Simulation summary

Crystal; Space group; Functional; C44 [GPa]; Hill-averaged Poisson ratio; Speed of sound (longitudinal, polycrystalline) [km/s]; Transverse acoustic velocity vT in polycrystalline form [km/s]; θD from the mean sound velocity [K]
rhombohedral Hg1 In4 P4 S1; R3m, rhombohedral; SevenNet-0+D3(BJ) (machine-learned potential); 18.00; 0.339; 4.104; 2.026; 229.8
hexagonal Ni1 Sb1 Zr1; P6_3mc, hexagonal; PET-OMat-S (machine-learned potential); 73.06; 0.280; 4.841; 2.675; 335.9